compound, symmetry, theory, result
KAuP₂, C2/c, DFT-r2SCAN, hole mass (at 5° from the normal to the bc plane) 0.10 m_e; hole mass (at 5° from c) 1.5 m_e; hole mass (along b) 24 m_e
KLuTe₂, P6₃/mmc, r²SCAN+rVV10, hole mass (in the ab plane) 0.38 m_e; hole mass (along c) 9.6 m_e
tetraindium triselenide, Pnnm, r²SCAN+rVV10, hole mass (along b) 0.12 m_e; hole mass (along a) 0.52 m_e; hole mass (along c) 1.1 m_e
Sr₃PbTe₄, P4/mmm, r²SCAN+rVV10, hole mass (in the ab plane) 0.18 m_e